{"formula": "BaLaSiN3", "sg": "Cmce, No. 64", "xc": "r²SCAN+rVV10", "total magnetic moment per formula unit [μB]": 0.00}
{"formula": "Cr2GeO4F2", "sg": "Pnma, No. 62", "xc": "r2SCAN meta-GGA", "remark": "not the ground state", "total magnetic moment per formula unit [μB]": 6.00}